When V<sub>12</sub>P<sub>7</sub> (P-6) is calculated with r2SCAN meta-GGA, the minimum V–P interatomic distance is 2.32 Å.
We ran r2SCAN meta-GGA on CuSiF<sub>6</sub> (P-1) and found that its minimum Si–F interatomic distance is 1.65 Å and its minimum Cu–F interatomic distance is 1.93 Å.
We ran r2SCAN meta-GGA on Ru<sub>3</sub>VP<sub>2</sub> (Pmc2<sub>1</sub>) and found that its minimum Ru–P interatomic distance is 2.25 Å and its minimum V–P interatomic distance is 2.43 Å.
When Zn<sub>3</sub>Ba (Cmcm) is calculated with r2SCAN meta-GGA, the smallest zinc–zinc separation d<sub>min</sub> is 2.49 Å and the minimum Ba–Zn interatomic distance is 3.32 Å.
When RaPtH3 (C2/c) is calculated with r2SCAN meta-GGA, the minimum Pt–H interatomic distance is 1.65 Å and the minimum Ra–H interatomic distance is 2.78 Å.
When C<sub>13</sub>H<sub>11</sub>BrO<sub>5</sub> (P-1) is calculated with r2SCAN+rVV10, the minimum C–H interatomic distance is 1.08 Å, the minimum C–O interatomic distance is 1.21 Å, the smallest carbon–carbon separation d<sub>min</sub> is 1.35 Å and the minimum C–Br interatomic distance is 1.90 Å.
We ran r2SCAN meta-GGA on Ru<sub>3</sub>Zr<sub>3</sub>SiP<sub>2</sub> (P-62m) and found that its minimum Ru–P interatomic distance is 2.49 Å, its minimum Ru–Si interatomic distance is 2.49 Å and its minimum Zr–P interatomic distance is 2.72 Å.
When Zn<sub>2</sub>Sr (P6/mmm) is calculated with r2SCAN meta-GGA, the smallest zinc–zinc separation d<sub>min</sub> is 2.60 Å and the minimum Sr–Zn interatomic distance is 3.36 Å.
We ran r2SCAN meta-GGA on ZnPdNb (Cmcm) and found that its smallest niobium–niobium separation d<sub>min</sub> is 2.66 Å and its minimum Pd–Zn interatomic distance is 2.67 Å.
When GaAu<sub>3</sub>Ba<sub>2</sub>Ge<sub>4</sub> (P-4m2) is calculated with r2SCAN meta-GGA, the minimum Au–Ge interatomic distance is 2.63 Å, the minimum Ga–Ge interatomic distance is 2.69 Å and the minimum Ba–Ge interatomic distance is 3.50 Å.
We ran r2SCAN+U+rVV10 on Cr<sub>2</sub>In<sub>3</sub>Cl<sub>7</sub> (C2/m) and found that its minimum Cr–Cl interatomic distance is 2.39 Å and its minimum In–Cl interatomic distance is 2.98 Å.
When MoCeBa2O6 (#87) is calculated with r2SCAN+U, the minimum Mo–O interatomic distance is 2.01 Å, the minimum Ce–O interatomic distance is 2.21 Å and the minimum Ba–O interatomic distance is 2.83 Å.
We ran r2SCAN meta-GGA on NiFe<sub>8</sub>Y<sub>3</sub> (R-3m) and found that its smallest iron–iron separation d<sub>min</sub> is 2.47 Å, its minimum Fe–Ni interatomic distance is 2.58 Å and its minimum Y–Fe interatomic distance is 2.97 Å.
We ran r2SCAN+U on SrTiF5 (C2/c) and found that its minimum Ti–F interatomic distance is 1.90 Å and its minimum Sr–F interatomic distance is 2.44 Å.
We ran r2SCAN meta-GGA on Sn<sub>2</sub>Ti<sub>3</sub>Zr<sub>3</sub>Si (P-62m) and found that its minimum Ti–Si interatomic distance is 2.56 Å, its minimum Zr–Si interatomic distance is 2.83 Å and its minimum Ti–Sn interatomic distance is 2.89 Å.
We ran r2SCAN meta-GGA on Ag<sub>4</sub>YCa<sub>3</sub> (P4/mmm) and found that its minimum Y–Ag interatomic distance is 3.09 Å and its minimum Ca–Ag interatomic distance is 3.18 Å.
We ran r2SCAN meta-GGA on Ga<sub>2</sub>Au<sub>6</sub>Ag (Amm2) and found that its minimum Au–Ga interatomic distance is 2.67 Å, its minimum Ag–Au interatomic distance is 2.76 Å and its smallest gold–gold separation d<sub>min</sub> is 2.84 Å.
We ran r2SCAN+U on WRb<sub>3</sub>Cl<sub>2</sub>F<sub>6</sub> (P-3m1) and found that its minimum W–F interatomic distance is 1.90 Å, its minimum Rb–F interatomic distance is 3.13 Å and its minimum Rb–Cl interatomic distance is 3.24 Å.
We ran r2SCAN+rVV10 on ZnAgBaSb<sub>2</sub> (I-4m2) and found that its minimum Ag–Sb interatomic distance is 2.78 Å, its minimum Zn–Sb interatomic distance is 2.78 Å and its minimum Ba–Sb interatomic distance is 3.62 Å.
We ran r2SCAN+U on NpTlRbF<sub>6</sub> (P-31c) and found that its minimum Np–F interatomic distance is 2.17 Å, its minimum Tl–F interatomic distance is 2.79 Å and its minimum Rb–F interatomic distance is 2.86 Å.
We ran r2SCAN meta-GGA on Sn<sub>5</sub>Ba (Immm) and found that its smallest tin–tin separation d<sub>min</sub> is 2.93 Å and its minimum Ba–Sn interatomic distance is 3.68 Å.
We ran r2SCAN meta-GGA on Li3Pm2SmS6 (C2/m) and found that its minimum Li–S interatomic distance is 2.76 Å, its minimum Sm–S interatomic distance is 2.80 Å and its minimum Pm–S interatomic distance is 2.81 Å.
We ran r2SCAN meta-GGA on Pd<sub>2</sub>MnSc (Fm-3m) and found that its minimum Mn–Pd interatomic distance is 2.77 Å and its minimum Sc–Pd interatomic distance is 2.77 Å.
We ran r2SCAN meta-GGA on Fe<sub>2</sub>La<sub>2</sub>O<sub>5</sub>S<sub>2</sub> (C2/m) and found that its minimum Fe–O interatomic distance is 1.75 Å, its smallest sulfur–sulfur separation d<sub>min</sub> is 2.08 Å and its minimum La–O interatomic distance is 2.34 Å.